Simulation summary

Task: estimate the r2SCAN result for TaNiIrGa (space group I-4m2).
Answer: shear modulus 77.1 GPa, Young's modulus (Y) 209 GPa, Poisson ratio 0.35, mass per unit volume 14.6 g/cc, incompressibility K 234 GPa and A^U 0.65

Q: What does r2SCAN give for B3 Mo5 (space group I4/mcm, no. 140)?
A: The shear modulus is 178 GPa, the Young's modulus (Y) is 449 GPa, the Poisson ratio is 0.26, the mass per unit volume is 9.05 g/cc, the incompressibility K is 310 GPa and the A^U is 0.07.

Task: estimate the r2SCAN result for Nb1 Ru3 Ta2 (space group Pmma, no. 51).
Answer: shear modulus 80 GPa and Young's modulus (Y) 217 GPa

Q: What does r2SCAN give for Cu2 K2 S4 Th1 (space group C2/m, no. 12)?
A: The shear modulus is 21 GPa and the Young's modulus (Y) is 54 GPa.

Q: What does r2SCAN+rVV10 give for Bi1 Ga3 In1 K1 Na3 Sb15 (space group Pm, no. 6)?
A: The shear modulus is 16 GPa and the Young's modulus (Y) is 39 GPa.

Q: What does r2SCAN+rVV10 give for As1 Au1 F7 (space group P21/c, no. 14)?
A: The shear modulus is 6.7 GPa, the Young's modulus (Y) is 17.8 GPa, the Poisson ratio is 0.32, the mass per unit volume is 5.18 g/cc, the incompressibility K is 15.1 GPa and the A^U is 5.5.

Q: What does r2SCAN give for Na1 O4 Ti1 Y1 (space group Pbcm, no. 57)?
A: The shear modulus is 52.8 GPa, the Young's modulus (Y) is 138 GPa, the Poisson ratio is 0.31, the mass per unit volume is 4.27 g/cc, the incompressibility K is 118 GPa and the A^U is 0.75.

Task: estimate the r2SCAN+rVV10 result for ordered Mg0.8Cd0.2Te0.2Se0.8 (space group Imm2, no. 44).
Answer: shear modulus 16 GPa and Young's modulus (Y) 43 GPa

Q: What does r2SCAN give for B12 H9 Mg1 (space group C2/m, no. 12)?
A: The shear modulus is 30 GPa and the Young's modulus (Y) is 73 GPa.

Q: What does r2SCAN give for SrGe3S4 (space group Pm)?
A: The shear modulus is 26.1 GPa, the Young's modulus (Y) is 64.3 GPa, the Poisson ratio is 0.23, the mass per unit volume is 4.02 g/cc, the incompressibility K is 39.1 GPa and the A^U is 1.0.

Task: estimate the r2SCAN result for Rh2 Ti1 Zn1 (space group Fm-3m, no. 225).
Answer: shear modulus 96.3 GPa, Young's modulus (Y) 251 GPa, Poisson ratio 0.30, mass per unit volume 9.59 g/cc, incompressibility K 214 GPa and A^U 0.09

Task: estimate the r2SCAN result for potassium tetrafluoroindate (space group Pnma, no. 62).
Answer: shear modulus 18.4 GPa, Young's modulus (Y) 46.2 GPa, Poisson ratio 0.25, mass per unit volume 3.78 g/cc, incompressibility K 30.4 GPa and A^U 1.4

Q: What does r2SCAN give for Ag1 Nb1 Pd6 (space group P4/mmm, no. 123)?
A: The shear modulus is 62.7 GPa, the Young's modulus (Y) is 168 GPa, the Poisson ratio is 0.34, the mass per unit volume is 11.3 g/cc, the incompressibility K is 178 GPa and the A^U is 1.3.

Task: estimate the r2SCAN+U result for Fe1 Mn2 Nb1 O6 (space group R3, no. 146).
Answer: shear modulus 65.9 GPa, Young's modulus (Y) 175 GPa, Poisson ratio 0.33, mass per unit volume 5.27 g/cc, incompressibility K 164 GPa and A^U 0.31

Task: estimate the r2SCAN+rVV10 result for Te4 W3 (space group R-3, no. 148).
Answer: shear modulus 18.2 GPa, Young's modulus (Y) 48.0 GPa, Poisson ratio 0.32, mass per unit volume 9.81 g/cc, incompressibility K 43.9 GPa and A^U 7.7

Q: What does r2SCAN+rVV10 give for Ba2 Ca1 P2 (space group P21/c, no. 14)?
A: The shear modulus is 14.8 GPa, the Young's modulus (Y) is 39.0 GPa, the Poisson ratio is 0.32, the mass per unit volume is 3.78 g/cc, the incompressibility K is 35.9 GPa and the A^U is 0.42.

Q: What does r2SCAN give for Fe2 Hf3 Si3 (space group Cmcm, no. 63)?
A: The shear modulus is 101 GPa and the Young's modulus (Y) is 250 GPa.

Task: estimate the r2SCAN result for Ca1 Pd8 Pt1 Sr2 (space group R-3m, no. 166).
Answer: shear modulus 40.3 GPa, Young's modulus (Y) 108 GPa, Poisson ratio 0.34, mass per unit volume 9.19 g/cc, incompressibility K 113 GPa and A^U 0.19

Q: What does r2SCAN+rVV10 give for InSiPSe (space group R3m)?
A: The shear modulus is 22 GPa and the Young's modulus (Y) is 55 GPa.

Q: What does r2SCAN give for Ti3AlO (space group Cmcm)?
A: The shear modulus is 87.8 GPa, the Young's modulus (Y) is 222 GPa, the Poisson ratio is 0.26, the mass per unit volume is 4.52 g/cc, the incompressibility K is 154 GPa and the A^U is 0.45.

Q: What does r2SCAN give for AlB2-type terbium diboride?
A: The shear modulus is 153 GPa and the Young's modulus (Y) is 352 GPa.

Q: What does r2SCAN give for Ir2 La4 Pd1 (space group C2/m, no. 12)?
A: The shear modulus is 17.1 GPa, the Young's modulus (Y) is 46.3 GPa, the Poisson ratio is 0.36, the mass per unit volume is 8.42 g/cc, the incompressibility K is 52.2 GPa and the A^U is 0.32.

Q: What does r2SCAN+rVV10 give for C16H16N6O8 (space group C2)?
A: The shear modulus is 6.8 GPa, the Young's modulus (Y) is 18.1 GPa, the Poisson ratio is 0.33, the mass per unit volume is 1.62 g/cc, the incompressibility K is 16.0 GPa and the A^U is 7.1.

Task: estimate the r2SCAN+rVV10 result for Mg1 Ru3 Si4 (space group P-1, no. 2).
Answer: shear modulus 119 GPa and Young's modulus (Y) 298 GPa